DFT results

* IrMnO6Sc in P-31c: r2SCAN+U constant-volume heat capacity at 50 K 16.2 J/(mol K), constant-volume heat capacity at 100 K 56.7 J/(mol K), constant-volume heat capacity at 200 K 130.5 J/(mol K), constant-volume heat capacity at 298 K 170.1 J/(mol K), constant-volume heat capacity at 600 K 208.8 J/(mol K), constant-volume heat capacity at 1000 K 218.7 J/(mol K)
* orthorhombic MgO6Pb2W: r²SCAN constant-volume heat capacity at 50 K 55 J/(mol K), constant-volume heat capacity at 100 K 104 J/(mol K), constant-volume heat capacity at 200 K 169 J/(mol K), constant-volume heat capacity at 298 K 201 J/(mol K), constant-volume heat capacity at 600 K 234 J/(mol K), constant-volume heat capacity at 1000 K 244 J/(mol K)
* Ga2O8Si2Sr in P2_1/c: r²SCAN constant-volume heat capacity at 50 K 39 J/(mol K), constant-volume heat capacity at 100 K 96 J/(mol K), constant-volume heat capacity at 200 K 172 J/(mol K), constant-volume heat capacity at 298 K 220 J/(mol K), constant-volume heat capacity at 600 K 286 J/(mol K), constant-volume heat capacity at 1000 K 308 J/(mol K)
* NiO6Sr2Te in P2_1/c: r2SCAN+U constant-volume heat capacity at 50 K 36 J/(mol K), constant-volume heat capacity at 100 K 94 J/(mol K), constant-volume heat capacity at 200 K 164 J/(mol K), constant-volume heat capacity at 298 K 198 J/(mol K), constant-volume heat capacity at 600 K 234 J/(mol K), constant-volume heat capacity at 1000 K 243 J/(mol K)